Computed values

Compound & Symmetry & Functional & Result \\
\hline
Au3YF12 & R-3c & r²SCAN & formation energy relative to the convex hull 3 meV/atom; cohesive energy of the solid 3.56 eV per atom; crystal density 6.19 g/cm³; spin-orbit-corrected formation energy per atom -2.020 eV per atom \\
CeBa2NaS4 & P2/m & r2SCAN+rVV10 & formation energy relative to the convex hull 59 meV/atom; cohesive energy of the solid 4.98 eV per atom; crystal density 4.14 g/cm³ \\